Simulation summary

DFT (r2SCAN) run on FeCo2Ni intermetallic (P4/mmm, #123) finished: colour CIELAB (L*) = 82, colour CIELAB (a*) = 1, colour CIELAB (b*) = 5, colour CIELAB (C*) = 5
DFT (PBEsol) run on ordered Hf0.5Ti0.5Ag (P4mm, #99) (remark: without LO-TO splitting) finished: highest zone-center phonon = 250 cm⁻¹
DFT (r2SCAN) run on Be2CdZn2S5 (beryllium cadmium zinc sulfide) (R3m, #160), at a pressure of 4 GPa finished: volume = 18 Å³ per atom
DFT (r2SCAN) run on Ba2AuSn intermetallic (P21/m, #11) finished: plasma frequency = 2.12 eV, rms Fermi velocity = 3.26 ×10⁵ m/s, resistivity times mean free path = 38.2 ×10⁻¹⁶ Ω m², lowest plasma frequency = 1.45 eV, highest plasma frequency = 2.90 eV, resistivity times mean free path along best axis = 21.1 ×10⁻¹⁶ Ω m²
r2SCAN+rVV10 run on Sr3Ge2P2 (P21/m, #11), (2 0 -1) surface plane finished: work function = 2.5 eV
DFT (r2SCAN) run on Y2NiRh3Ga4 intermetallic (P-4m2, #115) finished: electrons per atom (filled shells, Y 4d) = 1.8, band centre from the Fermi level (filled shells, Y 4d) = -2.73 eV, electrons per atom (filled shells, Ni 3d) = 8.9, band centre from the Fermi level (filled shells, Ni 3d) = -1.93 eV, electrons per atom (filled shells, Rh 4d) = 8.4, band centre from the Fermi level (filled shells, Rh 4d) = -2.71 eV
r2SCANh run on Sr2SH2 (P-3m1, #164) finished: computed band gap = 2.8 eV
DFT (r2SCAN) run on Cr2Rh3Ir3 (Pmmm) finished: resistivity times mean free path along worst axis = 6.78 ×10⁻¹⁶ Ω m², spin polarisation of current = 35 %
r2SCAN+rVV10 run on Ba3Mg2Bi4 intermetallic (C2/m, #12) finished: states at Fermi level with spin-orbit coupling = 0.12 per eV per atom
DFT (r2SCAN) run on ordered Zr1.5Ti0.5Rh (P4/mmm, #123) finished: mean Bader basin volume (Zr) = 16.3 Å³, mean Bader basin volume (Ti) = 16.8 Å³, mean Bader basin volume (Rh) = 22.7 Å³
DFT (r2SCAN) run on Sr4AuIn intermetallic (C2/c, #15) finished: nearest neighbours (Sr–Au) = 3.22 Å, nearest neighbours (Sr–In) = 3.45 Å
DFT (r2SCAN) run on Li2BaV2O7 (lithium barium vanadium oxide) (R32, #155) finished: mean Bader basin volume (Li) = 3.5 Å³, mean Bader basin volume (Ba) = 25.9 Å³, mean Bader basin volume (V) = 7.8 Å³, mean Bader basin volume (O) = 19.7 Å³
r2SCAN+U run on Sr2CoPdO5 (strontium cobalt palladium oxide) (Cmc21, #36) finished: shear modulus = 47.4 GPa, Young's modulus = 118 GPa, Poisson ratio = 0.25, density = 5.98 g/cm³, hydrostatic bulk modulus = 75.2 GPa, universal anisotropy index = 1.3
DFT (r2SCAN) run on V2Ni8Pt intermetallic (C2/m, #12) finished: formation energy = -0.2 eV per atom
DFT (PBEsol) run on ordered Ge0.5Si0.5O2 (Cmmm, #65), at a pressure of 4 GPa finished: lowest optical phonon at the zone centre (negative if imaginary) = 175.7 cm⁻¹, mean lattice thermal conductivity at 300 K = 55.19 W/(m K), mean lattice thermal conductivity at 300 K with a single isotope of each element = 58.18 W/(m K)
DFT (r2SCAN) run on ordered Sr0.25Ca0.75SnO3 (Pm, #6) (remark: signs depend on the cell's orientation) finished: piezoelectric stress coefficient (e31) = -0.02 C/m², piezoelectric stress coefficient (e32) = 0.00 C/m², piezoelectric stress coefficient (e33) = -0.05 C/m², piezoelectric stress coefficient (e35) = -0.03 C/m²
DFT (r2SCAN) run on ZrNiCuGa (F-43m) finished: colour CIELAB (L*) = 71, colour CIELAB (a*) = 6, colour CIELAB (b*) = -3, colour CIELAB (C*) = 7
r2SCAN with HSE06's shift run on non-crystalline Si0.54Al0.46O0.79N0.65 (remark: a learned potential made the glass) finished: computed Tauc gap = 5.003 eV, refractive index at 633 nm = 1.816
hybrid DFT (HSE06) run on Sc4Rh2NiGa intermetallic (R-3m, #166), (10-10) surface plane, 6.5 Å thick finished: computed band gap = 0.0 eV
HSE06 + SOC run on ordered Ba0.5Sr0.5O2 (C2/m, #12), conduction-band electrons finished: highest power factor over relaxation time (300 K) = 22 ×10¹⁰ W/(m K² s), highest power factor over relaxation time (600 K) = 59 ×10¹⁰ W/(m K² s), highest power factor over relaxation time (900 K) = 99 ×10¹⁰ W/(m K² s)
DFT (PBEsol) run on CdHg2STe2 (Imm2, #44), (1 0 0) surface plane, 4.5 Å thick finished: surface electron affinity = 4.1 eV
DFT (r2SCAN) run on Gd3Mg3CuGa2 intermetallic (P-62m, #189) finished: electrons per atom (filled shells, Ga 4s) = 1.3, band centre from the Fermi level (filled shells, Ga 4s) = -6.04 eV, electrons per atom (filled shells, Ga 4p) = 2.8, band centre from the Fermi level (filled shells, Ga 4p) = -1.44 eV
r2SCAN+U run on Fe2TiO5 (Cmcm), (110) surface, ending in 2 O over O finished: outer atoms move out from slab middle (O) = -0.01 Å
r2SCAN+rVV10 run on SnH6C2OSF2 (P-1, #2) finished: electrons per atom (filled shells, C 2p) = 3.4, band centre from the valence band top (filled shells, C 2p) = -5.18 eV, electrons per atom (filled shells, O 2p) = 4.8, band centre from the valence band top (filled shells, O 2p) = -3.35 eV, electrons per atom (filled shells, S 3p) = 2.7, band centre from the valence band top (filled shells, S 3p) = -4.58 eV
r2SCAN+rVV10 run on C4H6Cl4N2Zr (P21/c, #14) finished: energy above hull = 209 meV/atom, cohesive energy = 4.56 eV/atom, density = 2.03 g/cm³
hybrid DFT (HSE06) run on ordered Cd0.5Zn0.5Te (I-42d, #122) finished: formation energy = -0.6 eV per atom
r2SCAN+rVV10 run on C7H15BrN2O (P21, #4) finished: electrons per atom (filled shells, C 2p) = 2.9, band centre from the valence band top (filled shells, C 2p) = -5.06 eV, electrons per atom (filled shells, H 1s) = 0.6, band centre from the valence band top (filled shells, H 1s) = -5.20 eV, electrons per atom (filled shells, O 2p) = 4.8, band centre from the valence band top (filled shells, O 2p) = -3.50 eV
DFT (r2SCAN) run on Ga5As3S3 (Pmm2, #25) finished: vibrational free energy (50 K) = 37 meV/atom, vibrational free energy (100 K) = 33 meV/atom, vibrational free energy (200 K) = 16 meV/atom, vibrational free energy (298 K) = -11 meV/atom, vibrational free energy (600 K) = -137 meV/atom, vibrational free energy (1000 K) = -362 meV/atom
hybrid DFT (HSE06) run on RuS3Cl8 (P-1, #2) finished: computed least direct gap = 3.19 eV, computed band gap with spin-orbit coupling = 3.12 eV
DFT (r2SCAN) run on Ba3Pt4Zn4 intermetallic (I-43m, #217) finished: electrons per atom (filled shells, Ba 5p) = 6.0, band centre from the Fermi level (filled shells, Ba 5p) = -13.64 eV, electrons per atom (filled shells, Pt 5d) = 9.5, band centre from the Fermi level (filled shells, Pt 5d) = -2.59 eV, electrons per atom (filled shells, Zn 3d) = 10, band centre from the Fermi level (filled shells, Zn 3d) = -7.17 eV
r2SCAN with HSE06 band edges run on Mg5SeS4 (I4/mmm), F on Se's site, in the growth that favours it most finished: formation energy with Fermi level in mid gap = 0.25 eV
hybrid DFT (HSE06) run on amorphous TiO2, interstitial Li, mean over sites (remark: this method failed its lab check; a learned potential made the glass; the carrier often lies away from the defect) finished: transition level above valence band (+1/0) = 3.55 eV, transition level below conduction band (+1/0) = 0.70 eV